thortveitite-type Sc2Ge2O7 (space group C2/m) by r²SCAN+rVV10 → shear modulus 60 GPa, Young's modulus 160 GPa
MnEuSbF (space group No. 129), T/K = 300 by r²SCAN → cubic forces at classical thermal displacements percent of harmonic 22, four phonon percent of heat carrying phonons scattering 10, tunnelling percent of conductivity 2
C₁₁H₁₈CdO₁₀ (space group No. 2) by r²SCAN+rVV10 → electron density of states mass 3.9 m_e, effective density of conduction states at 300 K 1.9e+20 per cm³, distance to the next conduction band 0.05 eV, hole mass 33 m_e, hole density of states mass 15 m_e, effective density of valence states at 300 K 1.4e+21 per cm³
La8In2Bi (space group C2/m) by r²SCAN → width of hyperbolic range 0.00 eV, mean interband ε2 from 800 to 2500 nm 49
Mg₂Li₂Si₄O₁₁ (space group No. 2) by r²SCAN → highest phonon frequency 1176 cm-1, highest longitudinal phonon frequency at gamma 1176 cm-1, mean phonon frequency 492 cm-1, Debye temperature of the mean phonon frequency 943 K, widest phonon gap 114 cm-1, zero point energy 91.4 meV/atom
AuCaSrBa₂ (space group No. 123) by PBEsol → energy of formation -0.29 eV per atom
MgZr2Cu2 (space group P42/mnm) by r²SCAN → magnetisation 0.13 T, spin polarisation at Fermi level 35 %
CuAs₇PS₇Br (space group No. 14), bromine-site selenium (Se_Br), 1/4 substitution by r²SCAN+D3(BJ) → substitution energy 1.90 eV
Sr₃Se₂S (space group No. 164) by r²SCAN+rVV10 → gap slope with pressure -43.8 meV/GPa, computed gap slope with log volume 2.15 eV, computed least direct gap slope with log volume 1.86 eV, hydrostatic bulk modulus 49.1 GPa
C₁₁H₁₂O₂ (space group No. 2) by r²SCAN+rVV10 → energy of formation -0.24 eV per atom
SnZrS₂Se₂, sheet, with -0.5% equibiaxial strain applied in the sheet plane by PBEsol → lattice constant a 3.655 Å, lattice constant b 6.497 Å, height between the outermost atoms 3.219 Å
Al₃MnTi₃Ge₂ (space group No. 189) by r²SCAN → field gradient Vzz (Ge) -2.64 ×10²¹ V/m², field gradient's asymmetry (Ge) 0.00, quadrupole coupling size (Ge) 12.5 MHz, highest NQR line (Ge) 2.08 MHz